Computed values

YAg2Zn2 (I4/mmm, no. 139); DFT (r2SCAN); real dielectric function ε1(633 nm): -13; ε2 at 633 nm: 6.7
Be(0001) on a CuBS2(101) substrate, coincidence cell 3; r²SCAN+rVV10; closest atomic contact across the interface: 2.07 Å; interface dipole potential: 0.943 eV
Cs3Mg2Cl7 (I4/mmm, no. 139); r²SCAN+rVV10 and r²SCAN; Frohlich constant for electrons: 3.09; polaronic binding energy of a conduction electron: 95 meV; effective mass of the electron polaron: 0.85 mₑ; effective longitudinal optical phonon frequency: 29 meV
antifluorite beryllium carbide, vanadium substituting for Be, in the growth environment that most promotes this defect; r²SCAN with HSE06 band edges; formation energy ΔEf with the Fermi level at the center of the bandgap: 4.19 eV
KYCuSe3 (P2_1/m, no. 11); r²SCAN+rVV10; real dielectric function ε1(633 nm): 4.0; ε2 at 633 nm: 1.8
Sr2ZnO2IBr (I4mm); r²SCAN+rVV10; volume per atom: 21.4 A^3/atom
TlNdTe2 (R-3m, no. 166), at T = 300 K; r²SCAN+rVV10; lattice thermal conductivity along the a axis: 1.3 W/m·K; b-direction phonon thermal conductivity kph: 1.3 W/m·K; lattice thermal conductivity along the c axis: 1.1 W/m·K
Zn2N (P42/mnm); DFT-PBEsol; R(589 nm): 24.44 %; optical constant n at 193 nm: 1.779
Ca4As2Se (Fd-3m); r²SCAN and r²SCAN+rVV10; largest ωLO among the polar modes: 260 cm⁻¹
CoPd5 (Cmmm), (131) surface; DFT (r2SCAN); work function φ: 5.00 eV
Ti3Pd3Au2 (P4/mmm, no. 123); DFT (r2SCAN); net magnetization: 0.00 μ_B/atom
MgBeSe2 (I-42d, no. 122), Li substituting for Be, in the growth environment that most promotes this defect; r²SCAN with HSE06 band edges (remark: further charges may be stable); formation energy ΔEf with the Fermi level at the center of the bandgap: -0.02 eV
LiTbSe2 (R-3m), interstitial Li; hybrid DFT (HSE06) (remark: 4f levels left out); donor level (1+/0) above Ev: 2.29 eV; donor level (1+/0) below Ec: 0.02 eV
ScHf2InC (P4/mmm, no. 123); DFT (r2SCAN); real dielectric function ε1(633 nm): 18; ε2 at 633 nm: 14
TiVZn2 (P4/mmm, no. 123); DFT (r2SCAN); CIE L*: 78; a* value: -1; CIE b*: 1; CIELAB chroma: 1
Ti2GaC MAX phase (P6_3/mmc, no. 194), W substituting for Ga, 1 out of 8; HSEsol; density of electronic states g(E) within roughly 0.4 eV on either side of the Fermi level: 0.392 states/eV per atom
FeTa2O6 (P42/mnm); r²SCAN+U; 298 K rms displacement ⟨u_c²⟩^(1/2) of iron atoms: 0.069 Å; root-mean-square displacement of iron perpendicular to the c axis at 298 K: 0.077 Å; 298 K rms displacement ⟨u_c²⟩^(1/2) of tantalum atoms: 0.066 Å; root-mean-square displacement of tantalum perpendicular to the c axis at 298 K: 0.072 Å; 298 K rms displacement ⟨u_c²⟩^(1/2) of oxygen atoms: 0.072 Å; root-mean-square displacement of oxygen perpendicular to the c axis at 298 K: 0.079 Å
PtN2O2 (R-3m, no. 166), +3% equibiaxial strain in (0001); MACE-MPA-0+D3(BJ) (machine-learned potential) (remark: doubtful: it relaxed to a cell whose proportions differ from the given one's by over 8%); volume per atom: 15.5 A^3/atom
shandite-type Pd3Tl2S2; DFT (r2SCAN); relative increase in electrical resistivity with temperature at 300 K: 0.35 % per K; electrical resistivity at 77 K: 14 μΩ cm; resistivity of a 8 nm nanowire along the most favorable of the three axes at 300 K: 100 μΩ cm; current-weighted carrier mean free path ℓ (300 K): 4.7 nm; transport relaxation time τtr (Drude model, 300 K): 8.9 fs; electronic contribution to the thermal conductivity at 300 K (Wiedemann–Franz law): 11 W/m·K
FeGaRuO6 (P-31c, no. 163); r²SCAN+U; shear modulus μ: 90.0 GPa; E: 234 GPa; Poisson's ratio: 0.30; calculated density: 5.82 g/cm³; hydrostatic bulk modulus: 188 GPa; universal anisotropy index (5G_V/GR + KV/KR − 6): 0.12
C16H19OP (Pc, no. 7); r²SCAN+rVV10; B0: 12 GPa
Ta3Hf3GeSi2 (P-62m, no. 189); DFT (r2SCAN); density of electronic states g(E) within roughly 0.2 eV on either side of the Fermi level: 0.460 states/eV per atom
Mg3Pd3In2 (Immm); DFT (r2SCAN); DOS at the Fermi level: 0.32 per eV per atom
La4NiAg3 (Pmm2); DFT (r2SCAN); average QTAIM atomic volume of La: 26.2 Å3; average QTAIM atomic volume of Ni: 24.2 Å3; average QTAIM atomic volume of Ag: 29.9 Å3
Ag2MgGeSe4 (I-4, no. 82); DFT (r2SCAN); calculated density: 5.05 g/cm³; formation energy ΔEcp relative to the most competing phases: 11 meV/atom; cohesion energy: 3.23 eV atom⁻¹
CdPb4SeTe4 (Imm2, no. 44); r²SCAN+rVV10; calculated smallest valence-to-conduction band gap at the same k-point: 1.168 eV
In2Te2S (C2/m, no. 12), conduction-band electrons; HSE06 + spin-orbit coupling; peak relaxation-time-normalized power factor at 300 K with S at least 100 μV K⁻¹ in absolute value: 7.3 ×10¹⁰ W/(m K² s); peak relaxation-time-normalized power factor at 600 K with S at least 100 μV K⁻¹ in absolute value: 26 ×10¹⁰ W/(m K² s)
TlEuMo2O8 (P4/nnc); DFT (r2SCAN); energy above the hull (EAH): 0.0 meV/atom; cohesion energy: 5.48 eV atom⁻¹; calculated density: 6.04 g/cm³; formation enthalpy with spin-orbit coupling: -2.283 eV atom⁻¹
B3 beryllium selenide, temperature: 300, mass of: Be, mass: 3.0; Boltzmann equation in r²SCAN+rVV10, with Be's mass set to 3; average lattice thermal conductivity at 300 K (BTE, r2SCAN) with the atomic mass of one element changed: 107.05 W/m·K; phonon thermal conductivity κph in the highest-κ direction at 300 K, from the Boltzmann equation with r2SCAN and a modified mass for one element: 107.05 W/m·K; minimum over directions of the lattice thermal conductivity κl at 300 K from r2SCAN Boltzmann transport with mass substitution on one element: 107.05 W/m·K; κL,max/κL,min at 300 K (r²SCAN, BTE, mass of one element modified): 1.00; mean phonon thermal conductivity of the isotopically pure crystal at 300 K from the Boltzmann transport equation in r2SCAN, with the mass of one element altered: 197.70 W/m·K; mean relative phonon linewidth at 300 K (BTE, r2SCAN, one element's mass changed): 0.47 %
BaRh2InGa (P4/nmm, no. 129); DFT (r2SCAN); ΔEf: -0.59 eV atom⁻¹
Li2EuSiO4 (P3_121, no. 152); DFT (r2SCAN) (remark: may be too low, without LO-TO splitting); phonon cutoff frequency: 949 cm⁻¹
Li3ScTi4Co2Ni3Ge5 (P1, no. 1); hybrid DFT (HSE06); calculated direct band gap: 1.33 eV